First-principles data

Within r²SCAN+U+rVV10, Ag$_2$Cl$_6$K$_2$Ni (C2/m, no. 12) is found to have an effective hole mass along a direction tilted 5° from the c axis of 1.4 mₑ, a hole effective mass at 5° from the a* axis of 15 mₑ and an effective mass of holes in the b direction of 15 mₑ.

Within r²SCAN+rVV10, HgLiRbTe$_2$ (I-4m2, no. 119) is found to have a valence-band hole effective mass within the ab plane of 1.6 mₑ and a m*$_h$,∥c of 0.24 mₑ.

C$_8$H$_{18}$N$_2$O$_4$ (P-1, no. 2) was studied in r²SCAN+rVV10, where its hole eff. mass (a direction) equals 1.9 mₑ and its hole effective mass at 6° from the c* axis equals 26 mₑ.

Gd$_2$O$_{11}$Ti$_4$ (C2/c, no. 15) was studied in DFT-r2SCAN, where its effective hole mass along a direction tilted 2° from the c axis equals 3.7 mₑ, its effective mass of holes in the b direction equals 8.3 mₑ and its hole effective mass at 2° from the a* axis equals 12 mₑ.

Within r²SCAN+rVV10, AsBaCu (I4$_1$md, no. 109) is found to have a valence-band hole effective mass within the ab plane of 2.4 mₑ and a m*$_h$,∥c of 0.16 mₑ.

Within DFT-r2SCAN, T-CuLa$_2$O$_4$ (I4/mmm, no. 139) is found to have a valence-band hole effective mass within the ab plane of 1.1 mₑ and a m*$_h$,∥c of 3.2 mₑ.

Within DFT-r2SCAN, Mg$_3$MoO$_6$ (R-3, no. 148) is found to have a valence-band hole effective mass within the ab plane of 7.5 mₑ and a m*$_h$,∥c of 5.5 mₑ.

CsO$_{12}$P$_4$Pr (P2$_1$, no. 4) was studied in DFT-r2SCAN, where its effective mass of holes in the b direction equals 10 mₑ and its hole eff. mass (3° from a) equals 22 mₑ.

Within r²SCAN+rVV10, C$_4$H$_{11}$N$_2$O$_6$P (P2$_1$, no. 4) is found to have an effective mass of holes in the b direction of 5.7 mₑ, a hole eff. mass (a direction) of 6.8 mₑ and a m*$_h$,∥c of 18 mₑ.

C$_4$H$_8$BF$_4$LiO (P2$_1$/c, no. 14) was studied in r²SCAN+rVV10, where its effective mass of holes in the b direction equals 13 mₑ and its m*$_h$,∥c equals 17 mₑ.

Ag$_5$F$_6$Tl (C2/m, no. 12) was studied in DFT-r2SCAN, where its hole effective mass along [10−1] equals 0.89 mₑ, its hole effective mass m$_h$* at 6° to the [101] axis equals 4.7 mₑ and its effective mass of holes in the b direction equals 12 mₑ.

Co$_2$CrF$_8$Na (Cmmm, no. 65) was studied in r²SCAN+U, where its hole eff. mass (a direction) equals 7.1 mₑ and its effective mass of holes in the b direction equals 35 mₑ.

As2Se2S (R3m) was studied in r²SCAN+rVV10, where its valence-band hole effective mass within the ab plane equals 0.54 mₑ and its m*$_h$,∥c equals 0.43 mₑ.

V(NH3)3F3 (P21/c) was studied in r²SCAN+U+rVV10, where its hole eff. mass (2° from a) equals 4.2 mₑ and its hole effective mass at 2° from the c* axis equals 13 mₑ.

GePdS$_2$Se (C2/m, no. 12) was studied in r²SCAN+rVV10, where its hole effective mass along [101] equals 0.71 mₑ, its effective mass of holes in the b direction equals 1.4 mₑ and its effective hole mass along a direction tilted 21° from the c axis equals 1.5 mₑ.

BrCdClO$_2$Sn$_2$ (Cm, no. 8) was studied in r²SCAN+rVV10, where its hole effective mass along a* equals 0.74 mₑ, its m*$_h$,∥c equals 2.1 mₑ and its effective mass of holes in the b direction equals 2.6 mₑ.

Within r²SCAN+rVV10, RbS$_3$Te (P-1, no. 2) is found to have a hole effective mass m$_h$* at 5° to the [10−1] axis of 1.6 mₑ, a hole effective mass m$_h$* at 25° to the [1−11] axis of 6.4 mₑ and a hole effective mass m$_h$* at 17° to the [111] axis of 16 mₑ.

Br$_6$K$_2$Ta (P2$_1$/c, no. 14) was studied in r²SCAN+rVV10, where its hole effective mass at 5° from the a* axis equals 2.8 mₑ, its effective mass of holes in the b direction equals 3.0 mₑ and its effective hole mass along a direction tilted 5° from the c axis equals 4.8 mₑ.

CsSbSn (P6$_3$mc, no. 186) was studied in r²SCAN+rVV10, where its valence-band hole effective mass within the ab plane equals 0.62 mₑ and its m*$_h$,∥c equals 0.15 mₑ.

RbNiPS4 (I4/mcm) was studied in r²SCAN+rVV10, where its valence-band hole effective mass within the ab plane equals 15 mₑ and its m*$_h$,∥c equals 1.9 mₑ.

AuBr$_2$S$_2$ (P-1, no. 2) was studied in r²SCAN+rVV10, where its hole effective mass m$_h$* at 15° to the [011] axis equals 0.31 mₑ, its hole effective mass m$_h$* at 19° to the [01−1] axis equals 2.3 mₑ and its hole effective mass at 14° from the a* axis equals 3.4 mₑ.

ordered W$_{0.25}$Mo$_{0.75}$SeS (P-6m2, no. 187) was studied in r²SCAN+rVV10, where its valence-band hole effective mass within the ab plane equals 0.72 mₑ and its m*$_h$,∥c equals 3.8 mₑ.

Within r²SCAN+rVV10, C$_{22}$H$_8$F$_8$ (P-1, no. 2) is found to have a hole effective mass m$_h$* at 6° to the [10−1] axis of 11 mₑ.

Cl$_{12}$MoSe$_2$ (Fdd2, no. 43) was studied in r²SCAN+U+rVV10, where its effective mass of holes in the b direction equals 6.1 mₑ, its hole eff. mass (a direction) equals 7.6 mₑ and its m*$_h$,∥c equals 19 mₑ.